Calculated properties

r2SCAN+rVV10 predicts that C8H14O10 (space group P21/c) has a formation energy from the elements of -0.81 eV per atom.
HSE06 predicts that Sr2Ca2Sb2Se (space group I4/mmm) has a formation energy from the elements of -1.36 eV per atom.
r2SCAN predicts that NbRh4Ga5 (space group P4/mmm) has a formation energy from the elements of -0.64 eV per atom.
When PbO (Pbcm) is measured, the formation enthalpy is -218 kJ/mol (298 K, yellow form). HSE06+D3 gives β-PbO (space group Pbcm) a formation energy from the elements of -1.04 eV per atom.